DFT results

Formula  Symmetry  Case  Method  E_surf [J/m2]
ReGaSi  Fdd2  (110) surface  r2SCAN+rVV10  2.30
MgFe2O4  Fd-3m  (310) surface, ending in half a plane of FeO2 over O  r2SCAN+U  1.49
(10-1) Sb3Te2S2 surface  C2/m, No. 12  -  r2SCAN+rVV10  0.14
(211) Pb3Au surface  I-42m, No. 121  -  r2SCAN+rVV10  0.60